First-principles data

1. Al2SbP in P3m1: DFT-PBEsol lowest optical phonon at the zone centre (negative if imaginary) 63.40 cm⁻¹, mean linear thermal expansion coefficient at 300 K 3.165 10⁻⁶/K, mean Grüneisen parameter at 300 K 0.419, heat capacity at constant pressure at 300 K 87.84 J/(mol K), entropy at 298.15 K 111.72 J/(mol K)
2. PbSnTe2 in R-3m: DFT-PBEsol lowest optical phonon at the zone centre (negative if imaginary) 36.05 cm⁻¹, mean linear thermal expansion coefficient at 300 K 18.62 10⁻⁶/K, thermal expansion coefficient across the c axis at 300 K 19.77 10⁻⁶/K, thermal expansion coefficient along the c axis at 300 K 16.31 10⁻⁶/K, mean Grüneisen parameter at 300 K 2.024, heat capacity at constant pressure at 300 K 101.96 J/(mol K)
3. hcp rhenium (Re) in P63/mmc, No. 194, under 4 GPa pressure: DFT-PBEsol lowest optical phonon at the zone centre (negative if imaginary) 91.49 cm⁻¹, mean linear thermal expansion coefficient at 300 K 5.203 10⁻⁶/K, thermal expansion coefficient across the c axis at 300 K 5.619 10⁻⁶/K, thermal expansion coefficient along the c axis at 300 K 4.373 10⁻⁶/K, mean Grüneisen parameter at 300 K 2.320, heat capacity at constant pressure at 300 K 24.75 J/(mol K); vs experimental value: Re (P63/mmc) at ambient pressure: linear thermal expansion coefficient = 6.25 10⁻⁶/K (along c, 293 to 1200 K), Grüneisen parameter = 2.44, heat capacity = 25.3 J/(mol K) (300 K); Re (hcp (A3), P63/mmc) at ambient pressure: linear thermal expansion coefficient = 6.8 10⁻⁶/K (in the basal plane, 293 to 1273 K); Re (hcp, P63/mmc) at ambient pressure: linear thermal expansion coefficient = 6.7 10⁻⁶/K (293 K)
4. cubic AgAl3 in Pm-3m, No. 221: DFT-PBEsol lowest optical phonon at the zone centre (negative if imaginary) 96.94 cm⁻¹, mean linear thermal expansion coefficient at 300 K 22.39 10⁻⁶/K, mean Grüneisen parameter at 300 K 2.567, heat capacity at constant pressure at 300 K 99.28 J/(mol K), entropy at 298.15 K 139.32 J/(mol K)